[r2SCAN] Sc7Sb [Fm-3m]: states at the Fermi level = 0.97 per eV per atom
[r2SCAN+rVV10] TaPtS5 [#63]: states at the Fermi level = 0.19 per eV per atom
[r2SCAN] Fe3Pd4 [#12]: states at the Fermi level = 0.53 per eV per atom
[r2SCAN] La2Pd2SbAs [#187]: states at the Fermi level = 0.20 per eV per atom
[r2SCAN] MnPd8Ge2 [#8]: states at the Fermi level = 0.41 per eV per atom
[r2SCAN] MgRhGe2 [#63]: states at the Fermi level = 0.33 per eV per atom
[r2SCAN] VNi2Pt2 [#15]: states at the Fermi level = 1.00 per eV per atom
[r2SCAN] Y6GaAs2Se3 [C2/m]: states at the Fermi level = 0.26 per eV per atom
[r2SCAN] Ca2TaPt3Si4 [#115]: states at the Fermi level = 0.39 per eV per atom
[r2SCAN] Hf4Rh7Si6 [#229]: states at the Fermi level = 0.31 per eV per atom
[r2SCAN] Mg14CuAl [#187]: states at the Fermi level = 0.31 per eV per atom
[r2SCAN] TiW6Cr [#123]: states at the Fermi level = 0.38 per eV per atom
[r2SCAN] TiCu4ZnIn2 [#123]: states at the Fermi level = 0.30 per eV per atom
[r2SCAN] MgRh2Bi [#139]: states at the Fermi level = 0.26 per eV per atom
[r2SCAN] Ag6Te2Se [C2/m]: states at the Fermi level = 0.008 per eV per atom
[r2SCAN+rVV10] Y4PTeSe2 [#10]: states at the Fermi level = 0.36 per eV per atom
[r2SCAN] HfPd9Bi2 [#123]: states at the Fermi level = 0.63 per eV per atom
[r2SCAN] La5Ag4 [C2/m]: states at the Fermi level = 0.96 per eV per atom
[r2SCAN] Mn2Co4Zn2C [#139]: states at the Fermi level = 0.51 per eV per atom
[r2SCAN] SrLaIn2 [#47]: states at the Fermi level = 0.47 per eV per atom
[r2SCAN] TaNbC [#156]: states at the Fermi level = 0.23 per eV per atom
[r2SCAN+rVV10] NaEu4S5 [I4/m]: states at the Fermi level = 1.12 per eV per atom
[r2SCAN] Sc5Ni2 [C2/c]: states at the Fermi level = 1.21 per eV per atom
[r2SCAN] Mg5Pt2Ga5 [C2/m]: states at the Fermi level = 0.27 per eV per atom